| crystal | symmetry | system | method | remark | result |
|---|---|---|---|---|---|
| AlSr2O4 | I4/mmm, no. 139 | - | r²SCAN | - | bulk modulus B_0 126 GPa |
| ZnInGaO4 (indium gallium zinc oxide) | R3m, no. 160 | Au_In | HSE | - | ZPL (e⁻ capture at q = +1) 1.54 eV; E_rel (e⁻ capture at q = +1) 1.26 eV; average phonon energy for electron capture in charge state +1 53 meV; lower limit on the Huang–Rhys factor for electron capture by a center of charge +1 23.7; classical barrier height E_b for radiationless electron capture at defect charge +1 0.02 eV |
| C9H17CoN6 | P-1, no. 2 | - | r²SCAN+rVV10 | - | principal component of the electric field gradient at the cobalt site -6.90 ×10²¹ V/m²; Co quadrupolar asymmetry parameter η_Q 0.99; abs(C_Q) for Co 70.1 MHz; highest zero-field quadrupole resonance frequency of the Co nuclei 13.4 MHz |
| GaMnLa3S7 | P63, no. 173 | - | PBEsol+DMFT | not the ground state | largest long-lived d-shell local moment in the paramagnetic state 4.696 Bohr magnetons; max. d-shell μ_inst 4.728 Bohr magnetons |
| AgMgAsO4 | I-4 | Cr on Mg's site | r²SCAN with HSE06 band edges | further charges may be stable | (+1/+2) defect level above the top of the valence band 0.71 eV; (+1/+2) defect level below the bottom of the conduction band 2.81 eV; (0/+1) defect level above the top of the valence band 2.35 eV; (0/+1) defect level below the bottom of the conduction band 1.16 eV |
| Sr4PdIn | C2/c | - | r²SCAN | - | worst-axis ρ_0λ 45.4 ×10⁻¹⁶ Ω m²; spin polarisation of the current 0.0 % |
| KH3F4 | R-3c, no. 167 | CB electrons | HSE06+SOC | - | (PF/τ)_max (300 K) 3.2 ×10¹⁰ W/(m K² s); (PF/τ)_max (600 K) 9.0 ×10¹⁰ W/(m K² s); (PF/τ)_max (900 K) 16 ×10¹⁰ W/(m K² s) |
| ScSrKBr6 | P-31c, no. 163 | - | r²SCAN+rVV10 | - | conduction-band effective mass 23.00 m_0 |